DFT (r2SCAN) gives Sr2Ga3Sn [No. 69] (remark: metallic, and in good metals electrons carry most of the heat) a bulk over shear modulus of 1.24, a longitudinal sound speed of 4.34 km/s, a transverse sound speed of 2.70 km/s, a mean sound speed of 2.98 km/s, a Debye temperature of 295 K and a minimum lattice thermal conductivity of 0.60 W/(m K).